DFT results

When MgAl2TiO6 [No. 146] is calculated with r²SCAN, the frequency of the strongest Raman-active phonon is 697 cm^-1, the Raman peak area percent (strongest line) is 26, the absolute Raman scattering efficiency of the strongest line is 86 ×10⁻⁹ per cm per sr, the sum of the scattering efficiencies of all Raman lines is 330 ×10⁻⁹ per cm per sr and the Tr(ε∞)/3 is 3.88.

We ran r2SCAN+rVV10 on SrLaBr5 [No. 11] and found that its E_hull is 82 meV per atom, its cohesive energy is 4.21 eV/atom and its crystal density is 4.39 g/cm³.

When NiAg2CuO4 [No. 10] (under biaxial strain of +1% in the (001) plane) is calculated with PBEsol+DMFT, the maximum PM-phase persistent d-shell moment is 1.774 μ_B and the largest unscreened (instantaneous) d-shell local moment is 1.834 μ_B.

When Ag4InSn2Sb [No. 25] is calculated with PET-OMat-S (machine-learned potential), the lowest Γ-point phonon frequency excluding acoustic modes (imaginary reported as negative) is 25.59 cm^-1.

We ran r²SCAN on spodiosite-type Ca2(PO4)Cl and found that its elastic tensor component C44 is 39.9 GPa, its elastic tensor component C55 is 36.2 GPa and its elastic tensor component C66 is 45.8 GPa.

We ran HSE06 on Al(Zn) in Zn2Sn2As3N [No. 5] (remark: further charges may be stable) and found that its (+/0) charge transition level above the VBM is 0.28 eV and its donor ionization energy (+/0) is 0.00 eV.

When LaY2Se3 [No. 71] is calculated with r2SCAN+rVV10, the small-sphere absorption in water over the 400–700 nm range is 47 μm²/μm³ and the small-sphere absorption in water over the 700–1350 nm range is 9.2 μm²/μm³.

We ran HSE06 on Pb2Mg4SSe5 [P3m1] (on the lattice of Pb2Cd4SSe5) and found that its avg. NN distance rNN is 2.690 Å and its average Mg-site bond length (4 nearest neighbors) is 2.627 Å.

We ran r2SCAN linear response on Ag3B7O13Br [No. 219] (transition: Néel) and found that its θCW (linear response) is -66 K.

When the a-Zn0.6Ta0.4O1.6/GaN interface is calculated with r²SCAN (remark: a learned potential made the glass), the insulator density is 6.691 g/cm³ and the insulator ε∞ is 3.977.

We ran r²SCAN on a (031)-oriented surface of Hf2TiIr2In3 [No. 38] (terminated by 2 In, with In beneath) and found that its work function Φ is 4.34 eV.

When La2CuSe4 [No. 11] is calculated with r2SCAN+rVV10, the principal EFG component Vzz at the Cu site is 3.69 ×10²¹ V/m², the EFG asymmetry parameter η at the Cu site is 0.75, the magnitude of CQ(Cu) is 19.6 MHz and the highest Cu NQR frequency is 10.7 MHz.

We ran r2SCAN+rVV10 on CsTl2SbO4 [Pmn21] and found that its principal EFG component Vzz at the Sb site is -7.99 ×10²¹ V/m², its EFG asymmetry parameter η at the Sb site is 0.67, its magnitude of CQ(Sb) is 105 MHz and its highest Sb NQR frequency is 29.3 MHz.

When Sc3ZrC2Sb2 [No. 156] is calculated with r²SCAN, the reflectance at 450 nm is 47 %, the reflectance at 550 nm is 49 %, the reflectance at 633 nm is 56 % and the reflectance at 650 nm is 57 %.

Experimentally, MgBr2 (P-3m1) has a band gap of 8.2 eV. We ran r²SCAN on MgBr2 [No. 122] and found that its computed Eg^dir is 5.015 eV.

We ran r²SCAN on L12 Pt3Sn [No. 221] (remark: has imaginary modes) and found that its largest imaginary phonon frequency is -10 cm^-1 and its frequency of the highest phonon mode is 178 cm^-1.

We ran r²SCAN on YbAuSb [P63mc] and found that its imaginary dielectric function ε2 (interband only) at 3 eV is 23 and its imaginary dielectric function ε2 (interband only) at 5 eV is 8.0.

We ran r²SCAN on CuAg6Au5 [No. 71] and found that its average QTAIM charge of Cu is 0.27 e, its average QTAIM charge of Ag is 0.18 e and its average QTAIM charge of Au is -0.27 e.

Experiment gives Au on SiC (4H) a Schottky barrier for electrons of 1.73 eV ((0001) face, n-type, as-deposited contact, I-V). We ran r2SCAN+rVV10 with HSE06 band edges on Au(111) on SiC(10−10) (4H structure) and found that its Schottky barrier height for electrons is 1.73 eV.

We ran the study of a defect (r2SCAN, along one configuration coordinate) on Cr on Zr's site in PbZrO3 [Pbam] and found that its FWHM of the defect emission band at 300 K is 0.69 eV and its HR factor of the defect is 15.5.

We ran HSE06 on Cs4Mg2SnSi [No. 38] and found that its ΔHf is -0.05 eV/atom.

When Ba2Y3Sn4 [P21/c] is calculated with r²SCAN, the average QTAIM charge of Ba is 1.18 e, the average QTAIM charge of Y is 1.55 e and the average QTAIM charge of Sn is -1.75 e.

When Ni2Pt6Ga [No. 136] is calculated with r²SCAN, the ρλ along the worst axis is 12.1 ×10⁻¹⁶ Ω m² and the charge-current spin polarization Pj is -2 %.

When PbVBr4 [C2/m] is calculated with r2SCAN+U+rVV10, the site-projected magnetic moment of V is 2.61 μ_B.

When Co4Al3Si [No. 123] (pressure: 10 GPa) is calculated with optPBE-vdW, the magnetic moment is 0.14 μ_B/atom.

We ran r2SCAN with HSE06 band edges on interstitial N in orthorhombic BeSiN2 [Pna21] (in the growth that favours it most) and found that its formation energy at the VBM for charge state -3 is 21.43 eV.

When Pd4Ag2Au5 [No. 2] is calculated with r²SCAN, the ΔHf is -0.12 eV/atom.

When PtGe [P63/mmc] is calculated with r²SCAN, the optical dielectric constant (real part, 633 nm) is -9.9 and the imaginary permittivity ε″ at 633 nm is 16.

We ran r²SCAN on ScCu2Al3 [P6/mmm] (remark: without LO-TO splitting) and found that its ω_max(Γ) is 520 cm^-1.

We ran r²SCAN on SrLa2HfO6 [No. 146] (evaluated at temperature T = 600 K) and found that its Λ_median of heat-carrying phonons is 28 nm, its median group velocity of heat-carrying phonons is 2.6 km/s and its median lifetime of heat-carrying phonons is 8.5 ps.

We ran vdW-DF2 on Lu2RuAgC [P4/mmm] (on the lattice of La2RuAgC) and found that its density of states within about 0.2 eV of the Fermi energy is 0.585 states/eV per atom.

When C22H18Cl2N2Pd [No. 2] (pressure: 6 GPa) is calculated with rVV10 (remark: without LO-TO splitting), the ω_max(Γ) is 3176 cm^-1.